* In3BP4 [P-4m2]: PBEsol unit cell volume 171.0 Å³, number of atoms in the cell 8
* Mo2Se3Te [P3m1]: PBE+D3(BJ) cell volume (6 atoms) 124.6 Å³
* TaC [P63/mmc]: PBE volume of the unit cell 52.69 Å³, number of atoms in the cell 4, volume per atom 13.17 Å³
* PbGeAs2 [R3m]: revPBE+D3(BJ) cell volume V (hexagonal axes, Z = 3) 348.9 Å³